Simulation summary

According to r2SCAN meta-GGA, NaLa2TaO6 in P21/c (-1.6% biaxial strain in the (010) plane) has a maximum first-shell bond length around sodium of 2.360 Å and a lattice strain Δd/d0 of the (010) planes of 1.508 %.
At the HSE06 hybrid DFT level, Sn₂Cs₂Cl₅I in Amm2 (ε_biax = +2% in the (001) plane, all other strains zero) (remark: without LO-TO splitting) shows a maximum zone-center phonon frequency (no LO-TO splitting) of 267 cm^-1.
At the HSE06 hybrid DFT level, LiNdGe in P-62m (remark: 4f levels left out) shows a calculated Eg of 0.0 eV.
According to r2SCAN+rVV10, the Mössbauer signal from 237Np nuclei in Np₃CaCs₃S₈ in R-3m has a Np isomer shift relative to NpAl₂ of 5 mm/s.
According to r2SCAN+rVV10, CsK2AlAs2 in Ibam has an electron effective mass m* of 0.23 m₀.
According to HSE06 hybrid DFT, Cu₂GdCeO₂Se₂ in P4mm has a calculated direct band gap of 2.39 eV.
At the r2SCAN meta-GGA level, Pt₃CuRh in I4mm shows a formation energy from the elements of 0.0 eV/atom.
At the r2SCAN+rVV10 level, In₆Cu₃TlGeSe₁₃ in R3 shows a formation energy from the elements of -0.5 eV/atom.
At the DFT-LDA level, Al₅Ga₃N₇Sb in P3m1 shows an electronic DOS in a window of about ±0.4 eV centered on the Fermi energy of 0.080 states/eV per atom.
According to r2SCAN+U+rVV10, CoOHF in R3m has an effective mass of conduction electrons within the a–b plane of 0.72 m₀ and an electron effective mass me* along the c direction of 0.97 m₀.
According to r2SCAN meta-GGA, Ir₆CoFe₅ in C2/m has a μ_Co of -2.29 μB.
According to MACE-MPA-0 (machine-learned potential), Nb₅Ta₃ in R32 has a bulk modulus B0 of 184 GPa.